Simulation summary

Ba8Rh3O (R-3m); r²SCAN+rVV10 (remark: metallic, and in good metals electrons carry most of the heat); Pugh ratio (K/G): 2.66; longitudinal wave speed c_L: 2.12 km s⁻¹; shear wave velocity: 1.06 km s⁻¹; mean sound velocity v_m: 1.19 km s⁻¹; Debye temperature: 104 K; κ_ph,min: 0.20 W m-1 K-1
KAm2Br6 (P-31m, no. 162); r²SCAN+rVV10; calculated band gap with SOC: 0.00 eV
Na2Sr7Al6F34 (C2/m, no. 12); HSE06; ion-clamped dielectric constant: 2.04; index of refraction (n): 1.43; optical birefringence: 0.007; normal-incidence reflectance below the band gap: 0.031; electronic polarizability: 37.8 Å³ per formula unit
β-LiSn (I41/amd, no. 141); r²SCAN; Fermi-level density of states g(E_F) in the presence of SOC: 0.24 per eV per atom
LaRh2Ga (R-3m, no. 166); r²SCAN; unscreened Drude plasma frequency ħω_p: 4.03 eV; lowest bare plasma energy over all polarisations: 3.73 eV; lowest plasmon excitation energy: 11.82 eV; solar absorptance of an opaque sample: 41 %; visible transmittance T_vis at a film thickness of 10 nm: 19 %; width of the hyperbolic region: 0.00 eV
Mg3N2 (Ia-3), N 1s core level; HSE06; binding energy relative to the valence band maximum: 393.44 eV
CuCoSe2 (R3m, no. 160), spin polarisation off; r²SCAN; formation enthalpy: -0.10 eV/atom
FeGa(BO3)2 (R-3, no. 148); r²SCAN+U; net magnetization: 0.00 Bohr magnetons per atom
CaAg2S2 (P-3m1, no. 164); r²SCAN + spin-orbit coupling; intrinsic electrical conductivity in the a direction divided by the relaxation time at 900 K: 0.0037 ×10¹⁸ per Ω m s; undoped electrical conductivity over relaxation time along the c axis at 900 K: 0.0051 ×10¹⁸ per Ω m s
LiTlO (R-3m, no. 166); r²SCAN+rVV10; in-plane electron effective mass m*_ab: 0.65 mₑ; m_e* along c: 3.3 mₑ
Rb4B9S9 (P-1); r²SCAN; net magnetization: 0.00 Bohr magnetons per atom
Cu2AsPO7 (Cm); r²SCAN and HSE06; stiffness coefficient c46: 16.4 GPa